Computed values

bcc Fe (Im-3m), at 600 K by r²SCAN -> 3rd-order/2nd-order force ratio in percent for thermal displacements with classical statistics 17, percentage share of four-phonon interactions in the scattering of heat-conducting phonons 29, percentage contribution of tunneling to thermal conductivity 0.00
α-quartz-type BAsO4, evaluated at temperature T = 300 K by r²SCAN -> 3rd-order/2nd-order force ratio in percent for thermal displacements with classical statistics 14, percentage share of four-phonon interactions in the scattering of heat-conducting phonons 15, percentage contribution of tunneling to thermal conductivity 3
monoclinic V2OF4 (C2/c), evaluated at temperature T = 600 K by r2SCAN+U -> 3rd-order/2nd-order force ratio in percent for thermal displacements with classical statistics 26, percentage share of four-phonon interactions in the scattering of heat-conducting phonons 10, percentage contribution of tunneling to thermal conductivity 16
rhombohedral NiSi(BO3)2 (R-3), evaluated at temperature T = 300 K by r2SCAN+U -> 3rd-order/2nd-order force ratio in percent for thermal displacements with classical statistics 11, percentage share of four-phonon interactions in the scattering of heat-conducting phonons 3, percentage contribution of tunneling to thermal conductivity 1
Pr2O2Te (I4/mmm), at 300 K by r²SCAN -> 3rd-order/2nd-order force ratio in percent for thermal displacements with classical statistics 15, percentage share of four-phonon interactions in the scattering of heat-conducting phonons 15, percentage contribution of tunneling to thermal conductivity 1
triclinic Li3BP2O8 (P-1), evaluated at temperature T = 600 K by r²SCAN -> 3rd-order/2nd-order force ratio in percent for thermal displacements with classical statistics 19, percentage share of four-phonon interactions in the scattering of heat-conducting phonons 21, percentage contribution of tunneling to thermal conductivity 46
monoclinic Zr2Se3S3 (Pm), evaluated at temperature T = 600 K by r2SCAN+rVV10 -> 3rd-order/2nd-order force ratio in percent for thermal displacements with classical statistics 24, percentage share of four-phonon interactions in the scattering of heat-conducting phonons 12, percentage contribution of tunneling to thermal conductivity 4
Ca3MoN4 (Pmn21), at 600 K by r²SCAN -> 3rd-order/2nd-order force ratio in percent for thermal displacements with classical statistics 20, percentage share of four-phonon interactions in the scattering of heat-conducting phonons 8, percentage contribution of tunneling to thermal conductivity 10
rhombohedral Zn3ScAlO6 (R3m), evaluated at temperature T = 600 K by r²SCAN -> 3rd-order/2nd-order force ratio in percent for thermal displacements with classical statistics 25, percentage share of four-phonon interactions in the scattering of heat-conducting phonons 14, percentage contribution of tunneling to thermal conductivity 5
calcite-type FeBO3 (R-3c), at 300 K by r2SCAN+U -> 3rd-order/2nd-order force ratio in percent for thermal displacements with classical statistics 13, percentage share of four-phonon interactions in the scattering of heat-conducting phonons 4, percentage contribution of tunneling to thermal conductivity 2
tetragonal HfTiN2 (P4/mmm), evaluated at temperature T = 600 K by r²SCAN -> 3rd-order/2nd-order force ratio in percent for thermal displacements with classical statistics 18, percentage share of four-phonon interactions in the scattering of heat-conducting phonons 24, percentage contribution of tunneling to thermal conductivity 1
monoclinic FeO (C2/c), evaluated at temperature T = 300 K by r2SCAN+U -> 3rd-order/2nd-order force ratio in percent for thermal displacements with classical statistics 20, percentage share of four-phonon interactions in the scattering of heat-conducting phonons 7, percentage contribution of tunneling to thermal conductivity 3
B2 NiAl (Pm-3m), at 600 K by r²SCAN -> 3rd-order/2nd-order force ratio in percent for thermal displacements with classical statistics 24, percentage share of four-phonon interactions in the scattering of heat-conducting phonons 19, percentage contribution of tunneling to thermal conductivity 2
tetragonal Sr2MnHfO6 (I4/m), evaluated at temperature T = 300 K by r2SCAN+U -> 3rd-order/2nd-order force ratio in percent for thermal displacements with classical statistics 12, percentage share of four-phonon interactions in the scattering of heat-conducting phonons 15, percentage contribution of tunneling to thermal conductivity 12
Tl2CdSnTe4 (I-42m), at 300 K by r2SCAN+rVV10 -> 3rd-order/2nd-order force ratio in percent for thermal displacements with classical statistics 22, percentage share of four-phonon interactions in the scattering of heat-conducting phonons 27, percentage contribution of tunneling to thermal conductivity 18
PtGeS (Pca21), at 600 K by r²SCAN -> 3rd-order/2nd-order force ratio in percent for thermal displacements with classical statistics 17, percentage share of four-phonon interactions in the scattering of heat-conducting phonons 6, percentage contribution of tunneling to thermal conductivity 1